DFT results

Crystal  Symmetry  System  Functional  Remark  Result
LiHSO$_4$  P2$_1$/c  -  r2SCAN+rVV10 and r2SCAN  -  Fröhlich α (electrons) 2.52; stabilisation energy of the electron polaron 207 meV; effective mass of the electron polaron 1.0 mₑ; mean LO phonon frequency ω$_{LO}$ 79 meV
BaNiO3 (10-10) [P63/mmc] on AlN (11-20) [P63mc]  -  -  r2SCAN+rVV10 with HSE06 band edges  -  barrier height for holes going from BaNiO$_3$ to AlN -0.988 eV; barrier height for electrons going from AlN to BaNiO$_3$ -3.44 eV
Mg6TeS5  P31m  -  TPSS  doubtful  directionally averaged hole effective mass (harmonic mean) 0.846 mₑ
erbium palladium antimonide (Er$_3$Pd$_8$Sb$_4$)  Fm$\bar{3}$m  -  r2SCAN  -  ΔE$_f$ -0.88 eV atom⁻¹
Cu2CoGeS4  I-42m  -  HSE06  -  calculated direct gap E$_g$^dir 1.92 eV
InAlAs$_2$ (110)/CuGa$_2$ interface  -  -  r2SCAN with HSE06 band edges  this method failed its lab check  electron Schottky barrier 0.67 eV; hole Schottky barrier 0.69 eV
cubic Cs$_2$PbCl$_6$ (110)/cubic ZnS (110) interface  -  -  r2SCAN+rVV10  -  ideal work of separation (W$_{sep}$) 0.314 J/m2; minimum distance across the interface d$_{min}$ 2.48 Å; interface dipole potential step ΔV -0.447 eV
calcium lanthanum tantalum nitride (Ca$_2$LaTaN$_4$)  Pmn2$_1$  electrons  HSE06 + spin-orbit coupling  -  (S²σ/τ)_max at T = 600 K subject to abs(S) ≥ 100 μV/K 16 ×10¹⁰ W/(m K² s)